Formula & Space group & Theory & Remark & Result \\
\hline
ScRh$_3$ & Pm-3m & PBEsol+DMFT & - & electronic heat capacity coefficient γ 9.512 mJ/(mol K²) \\
Ti$_4$CoCu$_8$Al$_3$ & P4/mmm & PBEsol+DMFT & - & electronic heat capacity coefficient γ 60.70 mJ/(mol K²) \\
CrPt$_5$ & P4/mmm & PBEsol+DMFT & - & electronic heat capacity coefficient γ 25.758 mJ/(mol K²) \\
non-crystalline Ta$_{0.52}$Si$_{0.28}$Hf$_{0.2}$O$_{2.26}$ & - & r2SCAN+rVV10 & a learned potential made the glass & vibrational entropy at 300 K 2.27 k_B per atom; zero-point energy 79.6 meV/atom \\